First-principles data

InSc$_3$N$_4$ (Fmmm, #69) by PBEsol -> unit cell volume 739.6 Å³, number of formula units Z 8
KNbO$_3$ (potassium niobate) (Pm$\bar{3}$m, #221) by PBEsol -> unit-cell volume (Z = 1) 63.34 Å³, volume per atom 12.67 Å³
PdSr (Pm$\bar{3}$m, #221) by r²SCAN+rVV10 -> volume of the conventional unit cell (2 atoms) 49.74 Å³
OsRb$_2$Br$_6$ (Fm$\bar{3}$m, #225) by PBEsol -> unit cell volume 1103 Å³, number of atoms in the cell 36, volume per atom 30.65 Å³
InKP$_2$S$_6$ (R3, #146) by r²SCAN+rVV10 -> unit-cell volume (hexagonal axes, Z = 3) 816.9 Å³, volume per atom 27.23 Å³
Ti2N2F (I4/mmm) by r2SCAN -> unit-cell volume (10 atoms) 105.0 Å³
IrAsTe (Pmn21) by r2SCAN -> volume of the unit cell (Z = 2) 124.0 Å³
FeAsP (P2/m, #10) by MS0 -> unit cell volume 82.13 Å³, number of atoms in the cell 6
HfBaO$_2$S (P4/mmm, #123) by PBEsol -> unit-cell volume (Z = 1) 88.69 Å³, volume per atom 17.74 Å³
Heusler TiRu2Sn (Fm-3m) by LDA -> unit cell volume (Z = 4) 234.9 Å³
Mo$_2$W$_2$S$_3$Se$_5$ (Pm, #6) by PBE+D3(BJ) -> volume of the unit cell 226.9 Å³, number of formula units Z 1
TlKO$_2$ (R$\bar{3}$m, #166) by HSE06 -> unit cell volume (hexagonal axes, 12 atoms) 187.6 Å³
Nb$_4$SbAsN$_2$ (Pc, #7) by PET-OMat-S (machine-learned potential) -> cell volume (Z = 2) 255.5 Å³
Sn$_2$CaSe$_3$ (Immm, #71) by PET-OMAD-S (machine-learned potential) -> volume of the conventional unit cell 315.6 Å³, number of formula units Z 2
AlPdSrBa (R3m, #160) by optB86b-vdW -> cell volume (hexagonal axes) 420.7 Å³, number of atoms in the cell 12
Heusler Ni$_2$LiGe (Fm$\bar{3}$m, #225) by r2SCAN -> conventional cell volume (Z = 4) 177.1 Å³
Sn$_5$BaTe$_6$ (C2/m, #12) by SevenNet-0 (machine-learned potential) -> volume of the conventional unit cell (Z = 2) 844.9 Å³
PbHgBeSe$_4$ (I$\bar{4}$, #82) by PBEsol -> conventional cell volume (14 atoms) 366.1 Å³, volume per atom 26.15 Å³
Nb5SbO6 (I4/mmm) by PBEsol -> cell volume 311.9 Å³, number of formula units Z 2
OsCaSi$_3$ (I4mm, #107) by r2SCAN -> conventional cell volume (Z = 2) 173.8 Å³
AlMo$_2$Si$_3$ (P4mm, #99) by r2SCAN -> volume of the conventional unit cell (6 atoms) 82.74 Å³
Nb2RuAl3 (P63/mmc) by r2SCAN -> cell volume V (12 atoms) 185.4 Å³, volume per atom 15.45 Å³
BaSrZr2O6 (Imm2) by r2SCAN -> unit cell volume (20 atoms) 288.0 Å³
AlGaO$_3$ (R3c, #161) by MACE-MPA-0 (machine-learned potential) -> unit-cell volume (hexagonal axes) 279.4 Å³, number of atoms in the cell 30